Computed values

[DFT-r2SCAN] IrMgP (Pnma, orthorhombic): DOS within ~0.4 eV of E_F = 0.298 states/eV per atom
[DFT-r2SCAN] NpSi2 (C2/c), +4.5% biaxial strain in the (001) plane, other dimensions held: DOS within ~0.4 eV of E_F = 0.887 states/eV per atom, largest local spin magnetic moment μ_spin = 3.817 Bohr magnetons
[DFT-PBEsol] AlAs7GaIn5 (R3m, rhombohedral): DOS within ~0.4 eV of E_F = 0.474 states/eV per atom
[DFT-HSE06] CuMg3O4 (Pm-3m, cubic): DOS within ~0.4 eV of E_F = 0.135 states/eV per atom, ω_max(Γ) of the simulation cell = 569.0 cm⁻¹
[AM05] N5Ti2W3 (P-6m2, hexagonal): DOS within ~0.4 eV of E_F = 0.318 states/eV per atom
[TASK] Pb2PtYb (P4/mmm, tetragonal): DOS within ~0.4 eV of E_F = 0.402 states/eV per atom
[DFT-r2SCAN] FePd9Zr2 (P4/mmm, tetragonal), substitutional vanadium on the Zr site, 1-in-4 replacement: DOS within ~0.4 eV of E_F = 0.463 states/eV per atom, degree of spin polarisation around E_F = -0.75 %, total spin moment m_s of the cell = 10.37 Bohr magnetons, largest local spin magnetic moment μ_spin = 3.686 Bohr magnetons
[mBEEF] Sc3IrGa3 (C2/m), neutral Ga vacancy (next to 1 Ga, 1 Ir and 7 Sc), 42-atom cell: DOS within ~0.4 eV of E_F = 0.676 states/eV per atom
[r2SCAN+SOC] BIr6Sc2 (Fm-3m, cubic), substitutional Ti on the Sc site (Ti_{Sc}), 1-in-8 replacement: DOS within ~0.4 eV of E_F = 0.451 states/eV per atom
[DFT-PBEsol] AgPd15Sn4 (P4/mmm, tetragonal), neutral missing Sn atom (v_{Sn}) (site 1 of 2), 40-atom supercell: DOS within ~0.4 eV of E_F = 0.709 states/eV per atom
[AM05] AgCo2Zr2 (C2/m, monoclinic): DOS within ~0.4 eV of E_F = 0.925 states/eV per atom, degree of spin polarisation around E_F = -2.38 %, largest local spin magnetic moment μ_spin = 0.273 Bohr magnetons
[DFT-PBEsol] HfN6Nb2V3 (P312, trigonal): DOS within ~0.4 eV of E_F = 0.451 states/eV per atom, degree of spin polarisation around E_F = -2.06 %, shear modulus (VRH average) = 195.4 GPa, E_VRH = 483.4 GPa, elastic stiffness c11 = 479.0 GPa, elastic stiffness c12 = 183.7 GPa
[MGGAC] AlCu6Sn (P-6m2, hexagonal): DOS within ~0.4 eV of E_F = 0.282 states/eV per atom
[mBEEF] Pb6S5 (C2/m, monoclinic), +2% biaxial (001) strain at constant perpendicular cell length: DOS within ~0.4 eV of E_F = 0.133 states/eV per atom
[DFT-PBEsol] BiFe2O6Sn (R3, rhombohedral), substitutional Ir on the Fe site (Ir_{Fe}) (3-fold site), 1-in-8 replacement (remark: not the ground state): DOS within ~0.4 eV of E_F = 0.483 states/eV per atom, degree of spin polarisation around E_F = -92.98 %, total spin moment m_s of the cell = 31 Bohr magnetons, largest local spin magnetic moment μ_spin = 3.623 Bohr magnetons
[SOGGA] AuPdSr2Zn2 (Pmc21, orthorhombic): DOS within ~0.4 eV of E_F = 0.503 states/eV per atom, ΔE_mix vs. Pnma SrPdZn and Pnma SrAuZn = 1.901 meV/atom